Cu2AlGaO4 in P2/m
functional: r2SCAN meta-GGA
conventional cell volume: 83.18 Å³
number of formula units Z: 1

PtNiGeSi in No. 6
functional: PET-OMat-S (machine-learned potential)
conventional cell volume (Z = 2): 116.0 Å³

La4GePTe2 in No. 10
functional: r2SCAN+rVV10
conventional cell volume: 251.9 Å³
number of atoms in the cell: 8

Ba2Cu3O4Cl2 in No. 139
functional: vdW-DF3-opt2
conventional cell volume (22 atoms): 421.3 Å³

KNa3SiCN4 in No. 8
functional: GGA-PBEsol
conventional cell volume (Z = 2): 312.8 Å³

SrMg6Zn4 in No. 187
functional: HSE06 hybrid DFT
conventional cell volume: 240.1 Å³
number of formula units Z: 1
volume per atom: 21.83 Å³

CoCuGa3 in P3m1
functional: PET-OMat-S (machine-learned potential)
conventional cell volume (Z = 1): 72.68 Å³

LaNiSb in No. 216
functional: r2SCAN meta-GGA
conventional cell volume (12 atoms): 287.9 Å³
volume per atom: 23.99 Å³

Ta3V3IrAu in R3
functional: r2SCAN meta-GGA
conventional cell volume (hexagonal axes): 375.8 Å³
number of formula units Z: 3

Zr4C2AsSe in No. 187
functional: BEEF-vdW
conventional cell volume (Z = 1): 132.7 Å³

Te2O3F2 in P-1
functional: r2SCAN+rVV10
conventional cell volume (14 atoms): 198.4 Å³

Ti3S2Se4 in No. 156
functional: rVV10
conventional cell volume (Z = 1): 193.9 Å³
volume per atom: 21.55 Å³

BaMn2Bi2 in No. 139
functional: HISS
conventional cell volume: 311.4 Å³
number of atoms in the cell: 10
volume per atom: 31.14 Å³

AlB2-type ZrB2 in P6/mmm
functional: SCAN
conventional cell volume: 30.61 Å³
number of atoms in the cell: 3
volume per atom: 10.20 Å³

TaNbSi3C5 in No. 156
functional: GGA-PBEsol
conventional cell volume (10 atoms): 118.2 Å³

NaBeSb in No. 129
functional: HSEsol
conventional cell volume: 125.0 Å³
number of formula units Z: 2

Ti3CrCuTe8 in No. 160
functional: SevenNet-l3i5 (machine-learned potential)
conventional cell volume (hexagonal axes, Z = 3): 1048 Å³
volume per atom: 26.88 Å³

Ta2AgAl5 in P4/mmm
functional: HSE06 hybrid DFT
conventional cell volume: 130.7 Å³
number of atoms in the cell: 8

YAgTi2O6 in No. 31
functional: r2SCAN meta-GGA
conventional cell volume (Z = 2): 225.0 Å³
volume per atom: 11.25 Å³

Sr2Sn2SeS3 in No. 139
functional: PET-MAD-S 1.6 (machine-learned potential)
conventional cell volume: 430.3 Å³
number of formula units Z: 2

AgCu2Sn4 in No. 12
functional: HSE06 hybrid DFT
conventional cell volume (14 atoms): 298.1 Å³

PdTl2Br6 in No. 225
functional: rMS-RPBEl
conventional cell volume (36 atoms): 1268 Å³

LiMnCoGe in No. 216
functional: r2SCAN meta-GGA
conventional cell volume (16 atoms): 190.2 Å³

BaH4O2Br2 in No. 15
functional: DFT-LDA
conventional cell volume: 516.7 Å³
number of atoms in the cell: 36

MoReS4 in No. 187
functional: rev-vdW-DF2
conventional cell volume: 105.9 Å³
number of formula units Z: 1

NaYCoWO6 in No. 4
functional: r2SCAN+U
conventional cell volume: 230.2 Å³
number of formula units Z: 2

fcc Cu
functional: GGA-PBEsol
conventional cell volume: 45.37 Å³
number of atoms in the cell: 4

Se in R-3m
functional: BLYP+D3(BJ)
conventional cell volume (hexagonal axes, 6 atoms): 159.7 Å³

Cs3Ge2I2Cl5 in No. 139
functional: r2SCAN+rVV10
conventional cell volume (Z = 2): 810.7 Å³
volume per atom: 33.78 Å³

Ag4Au2In in No. 8
functional: PET-OMAD-S (machine-learned potential)
conventional cell volume (14 atoms): 242.0 Å³

Sn2PtS4Se2 in No. 12
functional: HSE06+D3(BJ)
conventional cell volume: 384.5 Å³
number of atoms in the cell: 18

BaRh2Cd in No. 166
functional: GGA-PBEsol
conventional cell volume (hexagonal axes, Z = 3): 297.0 Å³
volume per atom: 24.75 Å³